[PET-MAD-S 1.6 (machine-learned potential)] tetragonal molybdenum digermanide: unit cell volume (6 atoms) = 90.12 Å³, volume per atom = 15.02 Å³
[r2SCAN] Sn₄NiCo in P4/mmm, no. 123: unit cell volume = 117.4 Å³, number of atoms in the cell = 6
[PET-OMAD-S (machine-learned potential)] SnGe₄Si in I4̄m2, no. 119: unit cell volume (12 atoms) = 288.5 Å³
[LDA] L10 CuPd: unit cell volume = 25.16 Å³, number of formula units Z = 1
[PBEsol] CsCl-type rhodium aluminide: unit cell volume (2 atoms) = 26.52 Å³
[r2SCAN] InTiCo₂ in Fm3̄m, no. 225: unit cell volume (Z = 4) = 224.6 Å³, volume per atom = 14.04 Å³
[r2SCAN] Rh₇Nb in Fm3̄m, no. 225: unit cell volume (32 atoms) = 451.2 Å³
[PBEsol, at 300 K with vibrations, on the crystal relaxed again in that] B4C in Cm: unit cell volume (Z = 6) = 217.8 Å³
[PBEsol] rutile nickel fluoride (remark: not the ground state): unit cell volume (6 atoms) = 65.56 Å³
[r²SCAN+SOC] WZr₂Ge₂ in P4/mbm, no. 127: unit cell volume (10 atoms) = 177.7 Å³
[PBE+D3(BJ)] ReWS₃Te in P3m1, no. 156: unit cell volume (6 atoms) = 114.8 Å³, volume per atom = 19.13 Å³
[vdW-DF3-opt2] Ga₄Ti₂Y in I4/mmm, no. 139: unit cell volume = 243.3 Å³, number of formula units Z = 2